DFT results

| formula | symmetry | case | functional | remark | theoretical E_gap [eV] | expt. |
|---|---|---|---|---|---|---|
| K2SeBr2Cl4 | I4/mmm | - | r2SCAN+rVV10 | - | 2.1 | - |
| zirconia | P21/m | no spin | r2SCAN+rVV10 | - | 4.0 | ZrO2 (phase not stated): band gap 5.6 eV |
| Ag2SnSSe2 | Cmc21 | +1.12% shear strain between [010] and [100] | hybrid DFT (HSE06) | - | 0.9 | - |
| Nb2S5 | C2/c | - | LC-ωPBE | - | 5.1 | - |
| Lu3ScC2Cl4 | Pm | - | rVV10 | doubtful: it relaxed to a cell whose proportions differ from the given one's by over 8% | 0.9 | - |
| K2CdHBr5 | Cmc21 | - | hybrid DFT (HSE06) | - | 4.0 | - |
| K2NaMnCl6 | I4/m | - | hybrid DFT (HSE06) | - | 1.8 | - |
| lithium tetrafluoroborate | P3121 | - | hybrid DFT (HSE06) | - | 10.8 | - |
| CaCu3Cr4O12 | Im-3 | - | hybrid DFT (HSE06) | - | 0.0 | - |
| GdInTeO6 | P312 | - | hybrid DFT (HSE06) | - | 4.5 | - |
| K2U(PO4)2 | P-3 | - | hybrid DFT (HSE06) | - | 3.6 | - |
| Ga5AlN6 | P3m1 | - | DD-RSH-CAM | - | 3.9 | - |
| Ba3As2P | P-62m | - | hybrid DFT (HSE06) | - | 1.0 | - |
| Ba2InO3Br | P4/nmm | - | hybrid DFT (HSE06) | - | 3.3 | - |
| InGa6P7 | R3m | at 2 GPa | DFT (PBEsol) | - | 1.1 | - |
| Lu3IrO6 | R-3 | on the lattice of Sc3IrO6 | DFT (PBEsol) | - | 2.4 | - |
| scandium aluminate | R-3 | - | HSE06+D3 | - | 6.5 | - |
| La2Mg3Co2 | C2/m | - | DFT (r2SCAN) | - | 0.0 | - |
| Er2SiO4S | Cmce | - | DFT (r2SCAN) | 4f levels left out | 3.2 | - |
| In3Sb | Pmmm | - | r2SCAN+rVV10 | - | 0.0 | - |
| C6H6AsBrO3 | P21/c | - | hybrid DFT (HSE06) | - | 5.0 | - |
| In2GaBAs4 | I-42m | - | DFT (PBEsol) | - | 0.0 | - |
| orthorhombic YFeO3 | Pnma | on the r2SCAN+U structure | G0W0@r2SCAN+U | - | 3.9 | band gap 2.6 eV |
| Sc3Te4 | Cmmm | - | r2SCAN+rVV10 | - | 0.0 | - |
| monoclinic Y2O3 | C2/m | - | DD-RSH-CAM | - | 6.9 | Y2O3 (Ia-3): band gap 5.6 eV (approximate value) |
| Sc3BiSb2 | Immm | - | DFT (r2SCAN) | - | 0.0 | - |
| Sc(SeO3)(OH) | P-1 | - | hybrid DFT (HSE06) | - | 5.7 | - |
| Rb2Sc2As2O | I4/mmm | - | hybrid DFT (HSE06) | - | 0.7 | - |
| Nb4Rh4Sn3Sb | P-43m | +1% biaxial strain in the (111) plane, other dimensions held | DFT (PBEsol) | - | 0.0 | - |
| ordered Rb0.5Na0.5PuBr4 | P2/m | - | hybrid DFT (HSE06) | - | 3.4 | - |
| Pb0.257Ba0.743Te | Fm-3m | random solid solution | hybrid DFT (HSE06) | - | 2.6 | - |
| Ta2Ir2InSb | I-42d | - | DFT (r2SCAN) | - | 1.0 | - |